First-principles data

formula  symmetry  functional  result
Mn<sub>3</sub>BrCl<sub>7</sub>  No. 156  r2SCAN+U+rVV10  cell volume V 266.3 Å³; number of formula units Z 1
Cs4RbPtAu3  P63/mmc  PBE  cell volume V (18 atoms) 862.0 Å³
CoFe<sub>2</sub>Ge  No. 123  PBEsol  cell volume V (4 atoms) 45.23 Å³; volume per atom 11.31 Å³
V<sub>2</sub>ZrC<sub>2</sub>  No. 71  r²SCAN  cell volume V 123.2 Å³; number of formula units Z 2
Ba<sub>4</sub>GeP  No. 123  HSE06  cell volume V (6 atoms) 242.5 Å³
PdCo<sub>2</sub>Ti<sub>2</sub>  No. 127  PBEsol  cell volume V (10 atoms) 130.4 Å³
Cs3OF  R-3  r²SCAN  cell volume V (hexagonal axes, 30 atoms) 951.3 Å³; volume per atom 31.71 Å³
CoSi  Pnma  PBE  cell volume V (8 atoms) 93.32 Å³; volume per atom 11.66 Å³